Calculated properties

rhombohedral Pt₂RuAl₄ intermetallic [No. 160] | DFT-r2SCAN | unit cell volume (hexagonal axes, 21 atoms) 314.1 Å³
monoclinic cesium manganese oxide (Cs₅Mn₂O₆) [No. 12] | DFT-r2SCAN | unit cell volume (Z = 4) 1263 Å³ | volume per atom 24.29 Å³
tetragonal barium iridium oxide (Ba₂IrO₄) [No. 139] | r²SCAN+D3(BJ) | unit cell volume (Z = 2) 212.7 Å³
tetragonal zirconium copper arsenide (Zr₂CuAs₄) [No. 115] | DFT-PBEsol | unit cell volume 125.8 Å³ | number of formula units Z 1
orthorhombic neodymium scandium oxide (NdScO₃) [No. 62] | MACE-MPA-0 (machine-learned potential) | unit cell volume 264.7 Å³ | number of formula units Z 4
NdIr2 [Fd-3m] | DFT-PBE | unit cell volume (Z = 8) 455.0 Å³
antifluorite K2O [Fm-3m] | DFT-PBE | unit cell volume (Z = 4) 270.6 Å³
monoclinic Cu₂MgGeS₂Se₂ [No. 5] | DFT-r2SCAN | unit cell volume (16 atoms) 333.4 Å³
rhombohedral niobium titanium carbide (NbTiC₂) [No. 166] | DFT-PBE | unit cell volume (hexagonal axes) 128.8 Å³ | number of atoms in the cell 12
KFeCoAs2 [I-4m2] | DFT-r2SCAN | unit cell volume (10 atoms) 207.7 Å³ | volume per atom 20.77 Å³
hexagonal tantalum niobium nitride (Ta₂NbN₃) [No. 174] | DFT-PBEsol | unit cell volume (6 atoms) 67.50 Å³ | volume per atom 11.25 Å³
trigonal ordered Ga₀.₅In₀.₅P [No. 156] | GFN1-xTB (tight binding) | unit cell volume 96.46 Å³ | number of atoms in the cell 4